First-principles data

BaCaO2 [Pnma], O vacancy, site 4c at 0.16 0.25 0.75; HSE06 (remark: further charges may be stable); (+/2+) charge transition level above the VBM 2.38 eV; (+/2+) charge transition level below the CBM 1.89 eV; (0/+) charge transition level above the VBM 3.62 eV; (0/+) charge transition level below the CBM 0.65 eV
γ-GaSe [R3m], -2% uniaxial strain along [1-100]; LDA; lowest zone-center optical phonon frequency (negative if imaginary) 56.13 cm⁻¹
Mg2CdZn3S6 [P3m1]; PBEsol; formation energy from the elements -0.85 eV per atom
CuNiSc [Imma]; PET-OMat-S (machine-learned potential); lowest zone-center optical phonon frequency (negative if imaginary) 96.76 cm⁻¹
AlNiSm3S7 [P6_3]; r2SCAN (remark: 4f levels left out); formation energy relative to the convex hull 0.0 meV atom⁻¹; D_calc 4.98 g/cc; net non-4f magnetic moment 0.00 μB per formula unit
SbS [P-3m1], +2.25% [11-20]/[0001] shear strain; vdW-DF3-opt1; lowest zone-center optical phonon frequency (negative if imaginary) 18.37 cm⁻¹
SrNb5O8 [P4/m]; r2SCAN; computed E_gap 0.00 eV
Pd4GeSe8 [R-3m]; r2SCAN; σ_abs/V for a small spherical nanoparticle in water at λ = 400–700 nm 18 μm²/μm³; σ_abs/V for a small spherical nanoparticle in water at λ = 700–1350 nm 5.2 μm²/μm³
Cr2Li3O5 [P-1]; r²SCAN+U shifted to the HSE06 gap; computed absorption threshold measured from the band-gap energy 0.02 eV; energy at which direct absorption first reaches 10 per micrometre 2.01 eV; photovoltaic efficiency limit of a 0.5 μm film from direct optical transitions 21.5 %
SrGe7P12 [R-3]; r2SCAN; frequency ω of the strongest infrared-active mode 351 cm⁻¹; IIR of the strongest band 732 km/mol; total IR intensity 3388 km/mol; maximum polar LO phonon wavenumber 436 cm⁻¹
FeCa3O5 [P6_3/mmc]; r²SCAN, by a search for non-collinear orders; net magnetisation with non-collinear spins allowed 0.00 μB per formula unit
Cs2YF5 [P4/mmm]; r²SCAN shifted to the HSE06 gap; index of refraction at 589 nm for light polarized perpendicular to the c-axis 1.44; refractive index along the c axis at 589 nm 1.43